First-principles data

DFT-r2SCAN predicts that VCo5Pt6 (space group Immm) has a nearest neighbours (Co–Pt) of 2.65 Å, a nearest neighbours (V–Pt) of 2.65 Å and a nearest neighbours (Co–Co) of 2.66 Å.
r2SCAN+rVV10 predicts that C8H8N4O2S (space group Cc) has an electrons per atom (filled shells, N 2p) of 3.3, a band centre from the valence band top (filled shells, N 2p) of -4.54 eV, an electrons per atom (filled shells, S 3p) of 1.7 and a band centre from the valence band top (filled shells, S 3p) of -6.70 eV.
DFT-r2SCAN predicts that scandium(III) selenide (space group Immm) has an electrons per atom (filled shells, Sc 3d) of 1.6, an electrons per atom (filled shells, Se 4p) of 4.7 and a band centre from the valence band top (filled shells, Se 4p) of -2.39 eV.
DFT-r2SCAN gives Eu2OCl3 (space group C2/m) a volume of 25 Å³/atom.
HISS+SOC gives RbK4CuO2S (space group P4/mmm) a theoretical smallest direct gap of 3.271 eV.
DFT-r2SCAN gives Ta4Ni2C (space group Fd-3m) a net moment of 0.0 μB/atom.
DFT-HSE06 gives CoMn2Se4 (space group C2/m) a theoretical gap of one spin of 1.99 eV.
DFT-r2SCAN gives MgBe2(PO4)2 (space group P21/c) a density of 2.97 g/cm³, an energy above competing phases of 29 meV/atom and a cohesive energy of 5.72 eV/atom.
r2SCAN + SOC gives electron transport in Cd4ZnS5 (space group R3m) a Seebeck coefficient at 600 K (doping 1e+18 per cm³) of -356 μV/K, a Seebeck coefficient at 600 K (doping 1e+19 per cm³) of -172 μV/K and a Seebeck coefficient at 600 K (doping 1e+20 per cm³) of -56 μV/K.
optB86b-vdW gives Hf2ZrTiN4 (space group Pmmm) (remark: doubtful: it includes the strain energy of another functional's geometry) an energy of formation of -2.0 eV/atom.
DFT-r2SCAN gives the (100) surface of Ag3RhF6 (space group C2/m) (ending in F over Ag) an outer atoms move out from slab middle (F) of -0.02 Å.
r2SCAN+U gives CuCo2Fe3(PO4)6 (space group P1) a spin polarisation of current of 100 %.
r2SCAN+rVV10 gives Y2NiZnSi2 (space group Pmm2) a theoretical band gap of 0.0 eV.
r2SCAN + SOC predicts that electron transport in K2B2S7 (space group C2/c) has a Seebeck coefficient at 600 K (doping 1e+18 per cm³) of -701 μV/K, a Seebeck coefficient at 600 K (doping 1e+19 per cm³) of -503 μV/K, a Seebeck coefficient at 600 K (doping 1e+20 per cm³) of -305 μV/K and a Seebeck coefficient at 600 K (doping 1e+21 per cm³) of -111 μV/K.
Boltzmann equation in PET-MAD, on a structure that the potential relaxed and DFT didn't gives Mg3WO6 (space group R3) (temperature: 300) a mean lattice thermal conductivity at 300 K by the Boltzmann equation in a learned potential of 6.59 W/(m K), a lattice thermal conductivity in its best direction at 300 K by the Boltzmann equation in a learned potential of 6.72 W/(m K), a lattice thermal conductivity in its worst direction at 300 K by the Boltzmann equation in a learned potential of 6.53 W/(m K), a ratio of the best direction's lattice thermal conductivity to the worst's at 300 K by the Boltzmann equation in a learned potential of 1.03, a mean lattice thermal conductivity with one isotope of each element at 300 K by the Boltzmann equation in a learned potential of 6.65 W/(m K) and a mean width of the phonons, as a share of their frequency, at 300 K by the Boltzmann equation in a learned potential of 1.74 %.
r2SCAN+U predicts that Li3MoO4 (space group Pmmn) has a field gradient Vzz (Mo) of 5.97 ×10²¹ V/m², a field gradient's asymmetry (Mo) of 0.67, a quadrupole coupling size (Mo) of 3.18 MHz and a highest NQR line (Mo) of 0.888 MHz.
DFT-r2SCAN gives WMo6Cr (space group P4/mmm) a states at the Fermi level per eV per atom of its element (W 5d) of 0.27, a states at the Fermi level per eV per atom of its element (Mo 4d) of 0.44 and a states at the Fermi level per eV per atom of its element (Cr 3d) of 0.57.
CAM-B3LYP gives CdHgZn2Te4 (space group Aem2) (Cm atomic arrangement with 62% mixed pairs) (remark: doubtful: it includes the strain energy of another functional's geometry) an energy relative to the Pm order with 46% unlike pairs of -2.319 meV/atom.
DFT-HSE06 predicts that Ca3Al2As4 (space group C2/c) has a theoretical least direct gap of 1.73 eV, a density of 3.60 g/cm³ and an energy above competing phases of -20 meV/atom. In the lab, it shows a density of 3.71 g/cm³ (X-ray density, X-ray diffraction).
DFT-r2SCAN predicts that Y2Ni3Ge4 (space group Cmce) has an electrons per atom (filled shells, Y 4d) of 2.3, a band centre from the Fermi level (filled shells, Y 4d) of -2.91 eV, an electrons per atom (filled shells, Ni 3d) of 8.9, a band centre from the Fermi level (filled shells, Ni 3d) of -2.12 eV, an electrons per atom (filled shells, Ge 4s) of 1.4 and a band centre from the Fermi level (filled shells, Ge 4s) of -8.97 eV.
DFT (LDA) gives Ru2CoPt4Cu (space group P4/mmm) (-1.5% (001) biaxial strain) a net moment of 0.4 μB/atom.
r2SCAN+rVV10 predicts that K8I3Cl4 (space group C2/m) has an electrons outside the atoms per formula unit of 0.54.
DFT-r2SCAN predicts that interstitial C in amorphous Y2O3 (mean over sites, Fermi level at the valence band's top, against graphite) (remark: the same calculation in HSE06 failed its lab check; a learned potential made the glass) has a formation energy (charge +4) of -5.17 eV, a formation energy (charge +3) of -2.66 eV, a formation energy (charge +2) of -1.60 eV, a formation energy (charge +1) of 1.25 eV, a formation energy (charge 0) of 4.15 eV and a formation energy (charge -1) of 6.69 eV.
vdW-DF-cx gives Ge2SbTe2Se (space group Pm) a density of states within about 0.4 eV of the Fermi level of 0.238 states/eV per atom.
PBE+D3 predicts that barite-type strontium sulfate has an energy of formation of -2.3 eV/atom. As measured, it has a formation enthalpy of -345.3 kcal/mol (celestite, 298 K).
DFT-r2SCAN predicts that the (010) thortveitite-type calcium pyroarsenate surface (terminated by Ca over 2 O) has a filled surface states above valence top of 0.26 eV and a tensile surface stress averaged over directions of 0.3 N/m.
r2SCAN+rVV10 gives half-Heusler NdPdBi a volume of 26 Å³/atom.
PET-OMat-S (machine-learned potential) gives MoTi3S4Se4 (space group P3m1) (remark: doubtful: it includes the strain energy of another functional's geometry) an energy of formation of -1.0 eV/atom.
DFT-HSE06 predicts that TiGe3C4 (space group P3m1) has a theoretical smallest direct gap of 2.411 eV.
DFT-r2SCAN gives Hg2Nb2O7 (space group Ima2) a density of 8.02 g/cm³, an energy above competing phases of -13 meV/atom and a cohesive energy of 5.07 eV/atom.
DFT-r2SCAN gives Ca5AuSn4 (space group P4/mmm) a unscreened plasma energy of free electrons of 5.53 eV, a least unscreened plasma energy over polarisations of 2.22 eV, a lowest plasmon of 12.09 eV, a plasmonic quality −ε1/ε2 at 633 nm of 0.78, a sunlight absorbed by an opaque piece of 34 % and a daylight through a 10 nm film of 45 %.
DFT-HSE06 predicts that V_Cd in hexagonal cesium cadmium bromide has a transition level above valence band (0/-2) of 1.24 eV and a transition level below conduction band (0/-2) of 2.88 eV.